First-principles data

[LAK] AlIn3N3As (space group Pm): DOS within ~0.2 eV of EF = 0.085 states/eV per atom
[r²SCAN] TaW (space group Cm, #8): L* value = 78, CIELAB a* = 1, CIE 1976 b* coordinate = 2, CIE 1976 a,b chroma = 2